Calculated properties

r²SCAN run on orthorhombic Zn2Pt2Mn [Cmmm, orthorhombic] finished: Mn spin moment magnitude (with SOC) = 4.01 Bohr magnetons
PBEsol+DMFT at 600 K with a fixed double counting, paramagnetic run on η-Cr3Nb3C finished: calculated paramagnetic-phase band gap from dynamical mean-field theory = 0.0 eV, DMFT quasiparticle mass enhancement m*/mb = 1.19, γ_DMFT per f.u. = 4.6 mJ/(mol K²), largest single-axis instantaneous local moment from dynamical mean-field theory = 2.06 Bohr magnetons, largest screened local moment along one axis from paramagnetic DMFT = 0.23 Bohr magnetons
r²SCAN run on orthorhombic Ru2TbCP [Cmcm, orthorhombic] finished: C11 = 279 GPa, C12 = 154 GPa, C13 = 134 GPa, C22 = 383 GPa, C23 = 135 GPa, C33 = 357 GPa
SevenNet-0 (machine-learned potential) run on Sr2LaRuO6 [P-1] (remark: doubtful) finished: formation energy from the elements = -2.40 eV atom⁻¹